Computed values

Compound; Space group; Theory; Remark; Result
ZnLiAs; #62; HSE06+D3; -; total magnetic moment per formula unit 0.00 μB
cubic FeGe; -; HSE; in its own antiferromagnetic order; magnetic moment 0.00 μB/formula unit
CrF₃; #12; r²SCAN+U+rVV10; -; magnetic moment per formula unit 3.0 μB
Sn₃La₉C₂; #164; GGA-PBEsol; the magnetic order is undecided; total magnetic moment 1.09 μB per formula unit
TlSc₃B₅; #164; r²SCAN; -; total spin moment 0.49 μB/formula unit
Ru₁₅HgC₆₄O₆₄; #12; r²SCAN+rVV10; -; M_tot 0.00 μB per formula unit
ThC; #8; r²SCAN; -; magnetic moment 0.00 μB per formula unit
Dy2CF2; P-3m1; GGA-PBEsol; other calculations of this phase find no net moment; total spin moment 10.0 μB/formula unit
CuZnSr₄O₆; #12; r²SCAN; another spin order may be lower; magnetic moment 1.00 μB/formula unit
PdLaSr; #63; r²SCAN+rVV10; -; net moment 0.00 μB/formula unit
Rb2SnBr6; P-3m1; r²SCAN+rVV10; -; M_tot 0.00 μB per formula unit
BeAu2O4; I41/a; r²SCAN+rVV10; -; M_tot 0.00 μB per formula unit